When Nb in Im-3m is calculated with rev-vdW-DF2, the unit-cell volume (2 atoms) is 35.66 Å³ and the volume per atom is 17.83 Å³.

When Li2ZrWO6 in R3 is calculated with PBE, the cell volume (hexagonal axes) is 331.5 Å³ and the number of formula units Z is 3.